Formula; Symmetry; Functional; Magnetic moment per formula unit [μB]
rhombohedral Cl12MnMo2; R-3, rhombohedral; r2SCAN+U+rVV10; 0.00